DFT results

[r2SCAN+rVV10] NpPb2Tl3S6 [C2/m, No. 12]: Vzz(Pb) = -2.06 ×10²¹ V/m², η of the EFG at Pb = 0.92
[r2SCAN] AuPt2Mg3Sc3 [P-62m, No. 189]: imaginary part of the dielectric constant due to interband transitions at 3 eV = 8.4, imaginary part of the dielectric constant due to interband transitions at 5 eV = 5.1
[r2SCAN] SnRuZrMg [F-43m, No. 216]: energy above the convex hull = 111 meV atom⁻¹, cohesive energy = 4.65 eV atom⁻¹, calculated density = 7.82 g/cc, DFT+SOC formation energy = -0.409 eV atom⁻¹
[r2SCAN] Co2FeLa2 [Immm, No. 71]: product of resistivity and electron mean free path along the least favourable axis = 29.1 ×10⁻¹⁶ Ω m²
[r2SCAN+rVV10] monoclinic HZO(001)/α-W(100) stack (remark: this method missed its lab check): out-of-plane static permittivity of the film's bulk crystal = 19.9, ion-clamped dielectric constant of the film's bulk crystal perpendicular to the film plane = 4.82
[r2SCAN+rVV10] Te2Se [R3m, No. 160]: effective hole mass parallel to the ab plane = 0.37 m0, c-axis hole effective mass = 0.52 m0
[r2SCAN] Al3In2IrSc3 [P-62m, No. 189]: plasma frequency = 3.18 eV, vF,rms = 5.04 ×10⁵ m/s, figure of merit ρ0λ = 25.2 ×10⁻¹⁶ Ω m², lowest plasma frequency ωp = 3.14 eV, largest principal plasma frequency = 3.20 eV, ρ0λ along the best axis = 24.4 ×10⁻¹⁶ Ω m²
[r2SCAN] NbO-type tungsten mononitride: ħω_ph at 50% of cumulative ρ(77 K) = 16 meV
[PBEsol] Nb7Ti [I4/mmm, No. 139]: calculated density = 8.34 g/cc, decomposition energy (negative if stable) = 18 meV atom⁻¹, density of states at the Fermi level = 1.63 per eV per atom
[DD-RSH-CAM] C10H10Cl2HgN6O2 [P-1, No. 2], P = 0.5 GPa: calculated direct band gap = 5.815 eV
[r2SCAN] AuNiBa5 [C2/c, No. 15]: barium 5p occupation number per atom = 6.0, occupied Ba 5p band center relative to the Fermi level = -14.52 eV, nickel 3d occupation number per atom = 9.2, occupied Ni 3d band center relative to the Fermi level = -1.62 eV, gold 5d occupation number per atom = 9.8, occupied Au 5d band center relative to the Fermi level = -4.66 eV
[r2SCAN] Cu8PdCa3 [R3m, No. 160]: spectral reflectance R(λ) at 450 nm = 55 %, spectral reflectance R(λ) at 550 nm = 58 %, spectral reflectance R(λ) at 633 nm = 59 %, spectral reflectance R(λ) at 650 nm = 63 %
[r2SCAN] Ni7Ti [P-6m2, No. 187]: Vzz(Ti) = -0.74 ×10²¹ V/m², η of the EFG at Ti = 0.00, absolute value of eQV_zz/h at the titanium nucleus = 4.43 MHz, highest zero-field quadrupole resonance frequency of the Ti nuclei = 0.949 MHz
[HSE06 + spin-orbit coupling] Al0.0625Ga0.9375As0.0625Sb0.9375/indium arsenide, coherently strained to (001)-oriented AlAs0.3125Sb0.6875: conduction band step from the first layer to the second layer = -0.917 eV, valence band step from the second layer to the first layer = 0.565 eV, calculated energy gap of the first layer = 0.665 eV, calculated energy gap of the second layer = 0.312 eV
[r2SCAN] ZnY2As [Amm2, No. 38]: G = 51.7 GPa, Young modulus = 127 GPa, Poisson's ratio = 0.23, calculated density = 5.80 g/cc, bulk modulus of elasticity = 78.5 GPa, universal elastic anisotropy index = 0.54
[LDA] Al2Ru3Si [P2/m, No. 10]: calculated bandgap energy = 0.00 eV
[rVV10] Mo3TaTi2 [Pm, No. 6]: average DOS within approximately ±0.4 eV of the Fermi level = 0.931 states/eV per atom
[r2SCAN] SnAl4Au3Ac2 [P-4m2, No. 115]: CIE 1976 lightness = 77, colour parameter a* = 0.00, yellowness (b*) = -1, C* = 1
[r2SCAN] K2Cs [P63/mmc, No. 194], (10-10) slab, Cs2K termination above 2 K: electron work function = 2.09 eV
[diffusion Monte Carlo on cohesion (with LDA's fixed nodes)] arsenolite (As4O6) [Fd-3m]: DMC cohesive energy = 4.10 eV atom⁻¹ [measured: cohesive energy = 4.1007 eV per atom (arsenolite, 0 K)]
[r2SCAN+rVV10 with HSE06 band edges] monoclinic tantalum pentoxide (100) with a tetragonal tin dioxide (101) overlayer: valence band step from the substrate to the film = -0.07 eV, conduction band step from the substrate to the film = -1.91 eV
[HSE06] BiAgKCl6 [C2, No. 5]: ΔHf = -1.02 eV atom⁻¹
[r2SCAN] CuPdTi2 [Pmmm, No. 47]: net spin moment = 0.00 Bohr magnetons per atom
[r2SCAN] SnIrNi4 [C2/m, No. 12]: Vzz(Sn) = 5.47 ×10²¹ V/m², η of the EFG at Sn = 0.04